MgHg2Zn3S6 in P3m1, no. 156 was studied in LDA, where its unit cell volume (12 atoms) equals 253.7 Å³.

CaTi(SO4)3 in R3c was studied in r2SCAN, where its unit cell volume (hexagonal axes, 102 atoms) equals 1489 Å³.

Co3H in P63/mmc was studied in r2SCAN, where its unit cell volume equals 67.60 Å³ and its number of atoms in the cell equals 8.

SrAg5 in F-43m, no. 216 was studied in MS-B86bl, where its unit cell volume (24 atoms) equals 504.3 Å³ and its volume per atom equals 21.01 Å³.

Within MS2, rhombohedral InSe is found to have a unit cell volume (hexagonal axes, Z = 6) of 368.9 Å³.

Pd3Si in Pnma was studied in revTPSS, where its unit cell volume equals 226.7 Å³ and its number of formula units Z equals 4.

Within PBE, nickeline (NiAs) in P63/mmc is found to have a unit cell volume (Z = 2) of 58.18 Å³ and a volume per atom of 14.54 Å³.

Ti2OsIr2Ge2 in R3m, no. 160 was studied in r2SCAN, where its unit cell volume (hexagonal axes) equals 324.2 Å³ and its number of atoms in the cell equals 21.

Within r2SCAN, Bi2O2Te in I4/mmm, no. 139 is found to have a unit cell volume of 203.9 Å³ and a number of atoms in the cell of 10.

Within PBEsol, Mo3Co3SnGeSi2 in Pm is found to have a unit cell volume (10 atoms) of 143.5 Å³.

GaCrO3 in C2/c was studied in r²SCAN+U, where its unit cell volume equals 421.6 Å³ and its number of formula units Z equals 8.

Within r²SCAN+D4, CsNa2BiBr6 in R3 is found to have a unit cell volume (hexagonal axes) of 1044 Å³, a number of atoms in the cell of 30 and a volume per atom of 34.81 Å³.